DFT results

LiCl(100) [Fm-3m]/BiVO4(010) [C2/c] interface by r²SCAN+rVV10 with HSE06 band edges => valence offset (film less substrate) -0.0605 eV, conduction offset (film less substrate) 4.69 eV
HfO2(101) [P4_2/nmc]/RbHoO2(0001) [R-3m] interface by r²SCAN+rVV10 with HSE06 band edges (remark: 4f levels left out) => valence offset (film less substrate) -4.79 eV, conduction offset (film less substrate) -3.55 eV
SrAu2O4(110) [I4_1/a]/ZnSe(110) [F-43m] interface by r²SCAN+rVV10 with HSE06 band edges => valence offset (film less substrate) -0.92 eV, conduction offset (film less substrate) -0.14 eV
CuGaTe2(103) [I-42d]/Al2O3(100) [C2/m] interface by r²SCAN+rVV10 with HSE06 band edges => valence offset (film less substrate) 3.20 eV, conduction offset (film less substrate) -2.24 eV
PbTi3O7(001) [P2_1/m]/TeO2(110) [P4_12_12] interface by r²SCAN+rVV10 with HSE06 band edges => valence offset (film less substrate) -0.123 eV, conduction offset (film less substrate) -0.962 eV
P61 In2Se3(10-10) on Cmcm MgTi2O5(001) by r²SCAN+rVV10 with HSE06 band edges => valence offset (film less substrate) 1.71 eV, conduction offset (film less substrate) -0.87 eV
NaInS2(10-14) [R-3m]/AlInN2(010) [Pmc2_1] [wurtzite (10-10)] interface by r²SCAN+rVV10 with HSE06 band edges => valence offset (film less substrate) -0.37 eV, conduction offset (film less substrate) -0.08 eV
MnTiO3(10-14) [R-3]/ZrS3(001) [P2_1/m] interface by r²SCAN+rVV10 with HSE06 band edges => valence offset (film less substrate) 0.388 eV, conduction offset (film less substrate) 1.78 eV